Calculated properties

formula & space group & functional & remark & result \\
\hline
ordered Sn₀.₅Si₀.₅Se₂ & No. 121 & r2SCAN+rVV10 & - & shear modulus 13 GPa; Young's modulus 33 GPa \\
NaAlGe₂P₄ & No. 82 & r²SCAN & - & bulk modulus B0 70 GPa \\
Au(111) on HfSiO4(100) (zircon structure) & - & r2SCAN+rVV10 & this method failed a lab check: a work of adhesion's change between two substrates & interfacial work of separation 0.620 J m⁻²; interfacial work of adhesion (bounded above by 2γ of the metal) 0.618 J m⁻²; contact angle θ 120 degrees \\
SrCu₂O₃ & No. 65 & r2SCAN+U & - & cell volume per atom 13 Å³ per atom \\
MgPdAgGa & No. 216 & r²SCAN & - & shortest Mg–Ag distance 2.74 Å; shortest Mg–Pd distance 2.74 Å; shortest Pd–Ga distance 2.74 Å \\
CdIn₂CrCl₆ & No. 87 & r2SCAN+U+rVV10 shifted to the HSE06 gap & - & calculated E_onset − Eg 0.36 eV; E_onset (direct absorption, α = 10/μm) 3.16 eV; direct contribution to the absorption coefficient at 589 nm 0.00 per μm; ideal PCE at 0.5 μm absorber thickness (direct transitions only) 4.4 % \\
SrPd₂GaSi & No. 129 & GGA-PBEsol & - & formation enthalpy -0.8 eV per atom \\
RhCuAl₂ & No. 123 & optPBE-vdW & - & formation enthalpy -0.6 eV per atom \\